Calculated properties

1. NbMo3SSe7 (P3m1), +0.8% biaxial strain in the (0001) plane: r2SCAN+rVV10 theoretical band gap 0.0 eV